{"compound": "Ca2F7Lu", "space_group": "Cmme", "method": "r²SCAN", "unit cell volume [Å³]": 522.0, "number of atoms in the cell": 40}
{"compound": "B5N8Sc3", "space_group": "P3m1", "method": "r²SCAN+D3(BJ)-ATM", "unit cell volume [Å³]": 162.0, "number of atoms in the cell": 16}
{"compound": "HfO8W2", "space_group": "P-3m1", "method": "HSE06", "volume of the conventional unit cell [Å³]": 192.7, "number of formula units Z": 1, "volume per atom [Å³]": 17.52}
{"compound": "NiO5Ra3", "space_group": "I4/mcm", "method": "r²SCAN+U", "unit-cell volume [Å³]": 662.0, "number of formula units Z": 4}
{"compound": "W3Fe", "space_group": "Fm-3m", "method": "SevenNet-l3i5 (machine-learned potential)", "remark": "not the ground state", "cell volume V [Å³]": 244.4, "number of atoms in the cell": 16}
{"compound": "PtPd3Ge2Si2", "space_group": "Pm", "method": "PW91", "cell volume [Å³]": 129.0, "number of formula units Z": 1}
{"compound": "ordered In0.8Ga0.2As", "space_group": "R3m", "method": "PBEsol", "unit-cell volume (hexagonal axes, 30 atoms) [Å³]": 814.4}
{"compound": "Cu3La2Sn4Zn", "space_group": "P-4m2", "method": "PET-OMat-S (machine-learned potential)", "volume of the conventional unit cell [Å³]": 221.5, "number of formula units Z": 1}
{"compound": "HfSnS2Se2", "space_group": "Pm", "method": "PET-OMAD-S+D3(BJ) (machine-learned potential)", "volume of the conventional unit cell [Å³]": 133.3, "number of formula units Z": 1, "volume per atom [Å³]": 22.21}
{"compound": "InS4Sn2", "space_group": "P2_1/m", "method": "r²SCAN+rVV10", "cell volume V [Å³]": 649.0, "number of atoms in the cell": 28}
{"compound": "IrNbTe4", "space_group": "P2/m", "method": "r²SCAN+rVV10", "unit cell volume [Å³]": 163.5, "number of formula units Z": 1}
{"compound": "CO2", "space_group": "Pnma", "method": "r²SCAN+D3(BJ)", "remark": "doubtful", "volume of the conventional unit cell (Z = 4) [Å³]": 168.2}
{"compound": "lacunar spinel GaSe8V4", "space_group": "F-43m", "method": "AM05", "conventional cell volume (Z = 4) [Å³]": 1002}
{"compound": "AuHfNi4", "space_group": "F-43m", "method": "PBEsol", "conventional cell volume [Å³]": 303.9, "number of formula units Z": 4}
{"compound": "BGe2V", "space_group": "P3m1", "method": "PBEsol", "unit cell volume [Å³]": 59.04, "number of formula units Z": 1}
{"compound": "C16H19NO2", "space_group": "P2_1", "method": "r²SCAN+rVV10", "volume of the conventional unit cell (Z = 2) [Å³]": 649.0}
{"compound": "Cl14Ge2MgPb", "space_group": "P-31c", "method": "vdW-DF-cx", "unit cell volume [Å³]": 1107, "number of atoms in the cell": 36, "volume per atom [Å³]": 30.75}
{"compound": "I6KLi2Y", "space_group": "R3", "method": "r²SCAN+rVV10", "cell volume V (hexagonal axes, Z = 3) [Å³]": 1104}
{"compound": "CuSnZr", "space_group": "Pnma", "method": "r²SCAN", "volume of the unit cell (12 atoms) [Å³]": 223.6}
{"compound": "Al4CaO10Sr3", "space_group": "P1", "method": "r²SCAN", "volume of the unit cell (18 atoms) [Å³]": 221.4, "volume per atom [Å³]": 12.30}
{"compound": "BaO6RuV", "space_group": "P312", "method": "r²SCAN", "remark": "not the ground state", "cell volume (9 atoms) [Å³]": 129.6}
{"compound": "Mo3S5Te", "space_group": "Cm", "method": "rev-vdW-DF2", "volume of the unit cell (18 atoms) [Å³]": 353.9}
{"compound": "InMnTa2", "space_group": "P4/mmm", "method": "PBEsol", "unit cell volume [Å³]": 66.44, "number of atoms in the cell": 4}
{"compound": "Li4ScAl3", "space_group": "Im-3m", "method": "r²SCAN", "unit cell volume [Å³]": 267.5, "number of formula units Z": 2}